Computed values

[r2SCAN meta-GGA] FeTi2Si2 in C2/m: unit cell volume (20 atoms) = 277.2 Å³
[r²SCAN+D3] AlI3 in P21/c: unit cell volume = 670.2 Å³, number of atoms in the cell = 16
[AM05] Na₂GeClBr₃ in Immm, orthorhombic: unit cell volume (14 atoms) = 428.9 Å³
[r2SCAN meta-GGA] B2 CaHg: unit cell volume = 52.94 Å³, number of atoms in the cell = 2
[r²SCAN+SOC] V₃W₅ in P4/mmm, tetragonal: unit cell volume = 118.4 Å³, number of atoms in the cell = 8, volume per atom = 14.80 Å³
[SevenNet-0 (machine-learned potential)] HfZrTaO6 in Cmmm: unit cell volume (36 atoms) = 392.0 Å³
[r2SCAN meta-GGA] NaAuSn in Pnma, orthorhombic: unit cell volume (Z = 4) = 280.0 Å³
[DFT (PBEsol)] Mg₂SeTe in R3m, rhombohedral: unit cell volume (hexagonal axes) = 354.9 Å³, number of formula units Z = 3